{"compound": "La2PuSr3Te6", "space_group": "C2/m", "method": "r2SCAN+rVV10", "4d-projected local density of states at the Fermi level per eV per strontium atom": 0.30, "5d-projected local density of states at the Fermi level per eV per lanthanum atom": 1.12, "4f-projected local density of states at the Fermi level per eV per lanthanum atom": 0.15, "6d-projected local density of states at the Fermi level per eV per plutonium atom": 0.39, "5f-projected local density of states at the Fermi level per eV per plutonium atom": 1.24, "5s-projected local density of states at the Fermi level per eV per tellurium atom": 0.003}
{"compound": "Cu5Pt6Sn", "space_group": "Immm", "method": "DFT (r2SCAN)", "5d-projected local density of states at the Fermi level per eV per platinum atom": 0.37, "3d-projected local density of states at the Fermi level per eV per copper atom": 0.22, "5s-projected local density of states at the Fermi level per eV per tin atom": 0.095, "5p-projected local density of states at the Fermi level per eV per tin atom": 0.25}